Q: What does DFT (r2SCAN) give for Sr2Pd3ZnGa4 (P-4m2)?
A: The cell volume (10 atoms) is 200.3 Å³.

Q: What does HSEsol give for Sc3Al (Pm-3m)?
A: The conventional cell volume (4 atoms) is 85.62 Å³ and the volume per atom is 21.40 Å³.